Calculated properties

compound, symmetry, method, result, expt.
Ca₄NiO₆, R3̄c, r2SCAN, G-modulus 72 GPa; modulus of elasticity 181 GPa, -
Zr6AlGe, Fm-3m, r2SCAN, G-modulus 53 GPa; modulus of elasticity 136 GPa, -
B₂NbTa₂, P4/mbm, r2SCAN, G-modulus 192 GPa; modulus of elasticity 464 GPa, -
Co₄NbSb₂Te₂, P4₂/m, r2SCAN, G-modulus 31 GPa; modulus of elasticity 82 GPa, -
InSbSn, P3m1, r2SCAN+rVV10, G-modulus 24.5 GPa; modulus of elasticity 61.6 GPa; Poisson's ratio ν 0.26; crystallographic density Dx 6.83 g/cm3; bulk modulus of elasticity 42.5 GPa; A^U 1.6, -
Mg2GeO4, Fddd, r2SCAN, G-modulus 56.0 GPa; modulus of elasticity 146 GPa; Poisson's ratio ν 0.30; crystallographic density Dx 3.96 g/cm3; bulk modulus of elasticity 119 GPa; A^U 1.7, "Mg2GeO4 (olivine, Pnma): density 4.029 g/cm³ (single crystal, 298 K); Mg2GeO4 (phase not stated): bulk modulus 179 GPa; Mg2GeO4 (spinel, Fd-3m): shear modulus 110 GPa (single crystal, 298 K)"
F₂OPb₂, P4₂/nmc, r2SCAN, G-modulus 18 GPa; modulus of elasticity 46 GPa, -
GeIr₃La₂, R3̄m, r2SCAN, G-modulus 33.1 GPa; modulus of elasticity 92.8 GPa; Poisson's ratio ν 0.40; crystallographic density Dx 13.4 g/cm3; bulk modulus of elasticity 157 GPa; A^U 11, -